DFT results

Task: estimate the r²SCAN result for MgZn₃Ga₂ (space group Immm) (remark: metallic, and in good metals electrons carry most of the heat).
Answer: bulk/shear modulus ratio 3.06, longitudinal speed of sound 4.11 km s⁻¹, transverse wave speed cT 1.96 km s⁻¹, average sound speed v_avg 2.21 km s⁻¹, Debye temperature θD 256 K and κ_min 0.68 W/mK

Q: What does r²SCAN give for MgTaCoIr (space group F-43m)?
A: The enthalpy of formation is -0.5 eV/atom.

Task: estimate the r²SCAN+rVV10 result for TlAgCu₂Br₄ (space group I222).
Answer: electron effective mass me* along the a direction 0.40 mₑ, electron mass parallel to the b-axis 1.0 mₑ and conduction-band effective mass along c 1.1 mₑ

Q: What does r²SCAN give for Ba₂P₂TeO₉ (space group P-1)?
A: The incompressibility is 54 GPa.

Task: estimate the r²SCAN result for Co₂GaGe (space group P4/mmm).
Answer: N(EF) 0.30 per eV per atom

Task: estimate the r²SCAN shifted to the HSE06 gap result for BaRuTaO6 (space group P312).
Answer: threshold energy for direct absorption of 1 per micrometer 2.93 eV, calculated offset of the absorption onset above the band gap 0.12 eV, threshold energy for direct absorption of 10 per micrometer 3.21 eV, α at 589 nm (direct transitions only) 0.00 per μm and ideal solar cell efficiency η (thickness L = 0.5 μm, direct absorption) 5.1 %

Task: estimate the r²SCAN result for Sr₂LaBiO₆ (space group P2₁/c) (at T = 300 K).
Answer: cubic anharmonic force as a percentage of the harmonic force at classical thermal displacements 17, percent 4-phonon contribution to τ⁻¹ of heat-carrying phonons 16 and percentage of lattice thermal conductivity from wave-like tunnelling 22

Q: What does r²SCAN+rVV10 give for SrCuScTe3 (space group Cmcm)?
A: The volume per atom is 27 Å³ per atom.

Task: estimate the MACE-MPA-0 (machine-learned potential) result for Cu₂CdSnSe₂S₂ (space group Fmm2).
Answer: incompressibility 55 GPa

Q: What does Boltzmann equation in r²SCAN+rVV10 give for Cs₃AlBi₂ (space group P2₁/c) (temperature: 300)?
A: The direction-averaged lattice thermal conductivity κL at 300 K from dispersion-corrected r2SCAN is 0.22 W/mK, the κ_lat along the lowest-conductivity axis (T = 300 K, BTE, r²SCAN) is 0.20 W/mK, the ratio of κL in the most conductive direction to that in the least conductive at 300 K (Boltzmann transport, r²SCAN) is 1.31, the mean phonon Γ/ω at 300 K (r2SCAN BTE) is 5.07 % and the proportion of κL due to wave-like phonon tunnelling at 300 K (Boltzmann equation, r2SCAN) is 39.21 %.

Q: What does r²SCAN and PBEsol+U give for Mn₂GaCr₃S₈ (space group R-3m)?
A: The ε_inf is 8.78, the phonon contribution to the static permittivity is 3.70, the refractive index (RI) is 2.96, the Δn is 0.088, the sub-bandgap reflectance is 0.245 and the high-frequency polarizability α∞ is 44.9 Å³ per formula unit.

Task: estimate the r²SCAN+rVV10 result for Tl₃Ca₂UTe₆ (space group C2/m).
Answer: single-crystal elastic constant C11 52.8 GPa, single-crystal elastic constant C12 16.6 GPa, single-crystal elastic constant C13 24.0 GPa, single-crystal elastic constant C22 52.5 GPa, single-crystal elastic constant C23 23.0 GPa and single-crystal elastic constant C33 52.0 GPa

Task: estimate the r²SCAN+rVV10 result for the (20-3) surface plane of C₆H₂O₂N₄Se₉S₂ (space group C2) (remark: perhaps lowered by a distortion).
Answer: surface formation energy 0.2 J/m^2

Task: estimate the r²SCAN+rVV10 result for In(SeO3)Cl (space group Pbca).
Answer: in-plane electron effective mass 1.1 mₑ, n-type DOS effective mass 1.9 mₑ, electron effective density of states (Nc) at 300 K 6.6e+19 cm^-3, energy separation between the two lowest conduction bands 0.00 eV, effective mass (holes) 6.6 mₑ and in-plane hole effective mass 4.5 mₑ

Task: estimate the r²SCAN+rVV10 result for PaCl4F (space group I4/m).
Answer: modulus of elasticity in shear 11 GPa and Young's modulus (Y) 27 GPa

Q: What does r²SCAN give for theta-Ni₂Si (space group P6₃/mmc)?
A: The width of the hyperbolic energy window is 0.09 eV, the CIE 1976 a,b chroma is 9, the L* is 75, the CIE a* is 2, the colour coordinate b* is 9 and the lowest principal plasma energy is 4.76 eV.

Task: estimate the SevenNet-0 (machine-learned potential) result for Hf5TiSn2Ge (space group Amm2).
Answer: volume per atom 21 Å³ per atom

Q: What does HSEsol give for PbCd16Zn7Se16S8 (space group Pm)?
A: The calculated E_gap is 1.5 eV.

Task: estimate the r²SCAN result for La₂Pt₃SnGe₄ (space group P-4m2).
Answer: La-5d N(EF) per eV per La atom 0.31, La-4f N(EF) per eV per La atom 0.073, Pt-5d N(EF) per eV per Pt atom 0.19, Sn-5s N(EF) per eV per Sn atom 0.089, Sn-5p N(EF) per eV per Sn atom 0.15 and Ge-4s N(EF) per eV per Ge atom 0.054

Task: estimate the r²SCAN result for Cu₂HgSiTe₃Se (space group Cm).
Answer: ε∞ (r2SCAN) 13.45

Task: estimate the r²SCAN+U result for Ba₃PuZr₂O₉ (space group P-3m1).
Answer: avg. Bader charge (Ba) 1.58 e, avg. Bader charge (Pu) 2.40 e, avg. Bader charge (Zr) 2.64 e and avg. Bader charge (O) -1.38 e

Task: estimate the PBE0 result for a defect pair of a F-on-O substitution and an O vacancy in rock-salt MgO (remark: at or just beyond a band edge in HSE06).
Answer: (1+/0) level relative to the valence band maximum 6.97 eV and (1+/0) level's depth below the conduction band minimum 0.31 eV

Q: What does r²SCAN+rVV10 give for orthorhombic As₂O₅(101) grown on rhombohedral ZnTiO₃(0001)?
A: The ideal work of separation is 1.12 J/m^2, the shortest interatomic distance across the interface is 1.81 Å and the interface dipole potential step ΔV is 1.60 eV.

Task: estimate the r²SCAN+rVV10 with HSE06 band edges result for a tetragonal TaP(101)/tetragonal CdZnTe₂(100) [zincblende (110)] stack, lattice match 2 (remark: this method failed a lab check: a barrier's change between two metals on one substrate).
Answer: electron injection barrier 0.512 eV and hole injection barrier 1.02 eV